Simulation summary

Compound  Symmetry  Functional  Result
Nb2In5  P4/mbm  DFT (r2SCAN)  net magnetization 0.00 μB/atom
Rb(NH₃)₂Cl  Ibam, #72  r2SCAN+rVV10 shifted to the HSE06 gap  direct absorption edge (α = 1 μm⁻¹) 6.64 eV; calculated E_onset − E_g 0.55 eV; direct absorption edge (α = 10 μm⁻¹) 7.45 eV; α at 589 nm (direct transitions only) 0.00 per μm; ideal solar conversion efficiency of a 0.5 micron thick PV cell without phonon-assisted absorption 0.0 %
Cu₂MgGeSe₄  I4̄2m, #121  DFT (r2SCAN)  F_vib including zero-point energy at 50 K 29 meV per atom; F_vib including zero-point energy at 100 K 24 meV per atom; F_vib including zero-point energy at 200 K 3 meV per atom; F_vib including zero-point energy at 298 K -30 meV per atom; F_vib including zero-point energy at 600 K -172 meV per atom; F_vib including zero-point energy at 1000 K -420 meV per atom
Cs₂VPoSe₂  C2/m, #12  r2SCAN+rVV10  volume 39.4 Å³ per atom